Simulation summary

r²SCAN predicts that As2 Bi1 Sc6 Se3 in C2/m has an E above hull of 40 meV atom⁻¹, an atomization energy per atom of 4.90 eV/atom, a DOS at EF of 0.42 per eV per atom, an unrenormalised electronic heat capacity coefficient of 12.0 mJ/(mol K²), a mass density of 5.55 g/cm3 and a formation energy E_f calculated with spin–orbit coupling (SOC) of -1.582 eV/atom.
r²SCAN predicts that Ge1 Sc3 Se2 in Immm has a phonon entropy Sph(50 K) of 12.6 J/(mol K), a phonon entropy Sph(100 K) of 55.2 J/(mol K), a phonon entropy Sph(200 K) of 133.8 J/(mol K), a phonon entropy Sph(298 K) of 187.8 J/(mol K), a phonon entropy Sph(600 K) of 288.6 J/(mol K) and a phonon entropy Sph(1000 K) of 364.8 J/(mol K).
r2SCAN, harmonic, at constant volume predicts that Ca2Ga2S5 in Pbca has a constant-volume heat capacity at 298 K (r2SCAN, harmonic approximation) of 203.4 J/(mol K).
r2SCAN+rVV10 gives glassy (SiO₂)₀.₇₉(TiO₂)₀.₁₆(MgO)₀.₀₅ (remark: a learned potential made the glass) a vibrational entropy S_vib at 300 K of 1.80 k_B per atom and a ZPVE of 99.0 meV atom⁻¹.
r2SCAN+rVV10 gives Br6 Ca2 Ge1 in P3̄1m a phonon entropy Sph(50 K) of 71.1 J/(mol K), a phonon entropy Sph(100 K) of 171.0 J/(mol K), a phonon entropy Sph(200 K) of 306.0 J/(mol K), a phonon entropy Sph(298 K) of 391.5 J/(mol K), a phonon entropy Sph(600 K) of 545.4 J/(mol K) and a phonon entropy Sph(1000 K) of 659.7 J/(mol K).
r2SCAN+rVV10 predicts that As1 Ge1 Te2 Y4 in P2/m has an E above hull of 0.0 meV atom⁻¹, an atomization energy per atom of 5.31 eV/atom, a DOS at EF of 0.26 per eV per atom, an unrenormalised electronic heat capacity coefficient of 4.88 mJ/(mol K²), a mass density of 5.83 g/cm3 and a formation energy E_f calculated with spin–orbit coupling (SOC) of -1.618 eV/atom.
PBEsol+DMFT gives Co1 Lu3 Ni2 in P4/mmm a γel of 15.024 mJ/(mol K²).
PBEsol+DMFT predicts that trichromium silicide (Cr3Si) in Pm3̄n (-2% isotropic strain within the (111) plane) has a γel of 7.660 mJ/(mol K²).
r²SCAN gives ordered Zr₀.₂₅Ti₀.₇₅ in Pmmn an E above hull of 46 meV atom⁻¹, an atomization energy per atom of 4.89 eV/atom, a DOS at EF of 0.94 per eV per atom, an unrenormalised electronic heat capacity coefficient of 2.22 mJ/(mol K²) and a mass density of 5.17 g/cm3.
PBEsol+DMFT predicts that Ga1 Ni1 Pt1 Sc1 in P6₃mc has a γel of 7.096 mJ/(mol K²).
PBEsol+DMFT gives Ge1 Ru2 Si1 Zr1 in I4mm a γel of 4.390 mJ/(mol K²).
r²SCAN gives LaTaVGe2 in I-4m2 an E above hull of 90 meV atom⁻¹, an atomization energy per atom of 5.43 eV/atom, a DOS at EF of 0.47 per eV per atom, an unrenormalised electronic heat capacity coefficient of 5.50 mJ/(mol K²), a mass density of 8.57 g/cm3 and a formation energy E_f calculated with spin–orbit coupling (SOC) of -0.572 eV/atom.